Simulation summary

| Formula | Symmetry | Theory | Result |
|---|---|---|---|
| As3PTe6 | Cm, #8 | r2SCAN+D3(BJ) | cell volume V 574.2 Å³; number of formula units Z 2 |
| orthorhombic AgInS2 | - | SevenNet-l3i5 (machine-learned potential) | conventional cell volume (Z = 4) 405.8 Å³ |
| rock salt BaTe | Fm-3m, #225 | DFT-PBEsol | unit cell volume 336.3 Å³; number of atoms in the cell 8 |
| magnesium vanadium telluride (MgV2Te4) | C2/m, #12 | HISS | volume of the unit cell 373.3 Å³; number of formula units Z 2; volume per atom 26.66 Å³ |
| CScSeY | P-6m2, #187 | MS1 | cell volume V 148.2 Å³; number of formula units Z 2 |
| AlAsB2N2 | Cm, #8 | DFT (LDA) | conventional cell volume (12 atoms) 163.3 Å³; volume per atom 13.61 Å³ |
| hexagonal InSc3 | P63/mmc, #194 | HSEsol | unit cell volume 180.3 Å³; number of formula units Z 2 |
| CCa5O11Si2 | P21/c, #14 | DFT-r2SCAN | unit-cell volume (Z = 4) 969.8 Å³ |